## Br₈Ga₂KTl [R3̄]
HSE results
calculated min. direct gap: 4.91 eV
calculated band gap including spin-orbit coupling: 4.74 eV
calculated smallest direct gap including spin–orbit coupling (SOC): 4.76 eV

## C8H16N4S2 [P-1]
HSE results
calculated min. direct gap: 2.57 eV
calculated band gap including spin-orbit coupling: 2.57 eV

## K₂O₃Sn₂ [C2/m]
HSE results
calculated min. direct gap: 1.88 eV

## C₁₀H₁₀ClNO₃ [P1̄]
r2SCAN+rVV10 results
calculated min. direct gap: 2.46 eV